DFT results

GaGe2Sb (space group I-42d) by r²SCAN => conventional cell volume 416.4 Å³, number of formula units Z 4
CCl3F3Si (space group C2/m) by DFT-LDA => conventional cell volume 580.1 Å³, number of atoms in the cell 32
BSb2Sc4 (space group I4/mmm) by r²SCAN => conventional cell volume 308.2 Å³, number of atoms in the cell 14, volume per atom 22.02 Å³
Au8CdInSb6 (space group Immm) by PET-OMat-S (machine-learned potential) => conventional cell volume 757.3 Å³, number of formula units Z 2
Mg5O6Zn (space group C2/m) by PBEsol+U => conventional cell volume (Z = 2) 223.0 Å³
GeLi4Mg (space group P6/mmm) by r²SCAN => conventional cell volume 98.16 Å³, number of atoms in the cell 6
GaInP2 (space group P3m1) by GGA-PBEsol => conventional cell volume 90.58 Å³, number of formula units Z 1, volume per atom 22.64 Å³
Ba3Fe2O9Ru (space group P-3m1) by GGA-PBEsol => conventional cell volume 182.4 Å³, number of formula units Z 1